At the r2SCAN level, Ba2Cu(BO3)2 [C2/m] shows a hull distance of 6 meV atom⁻¹, a cohesive energy per atom of 5.99 eV/atom and a ρ of 5.04 g cm⁻³.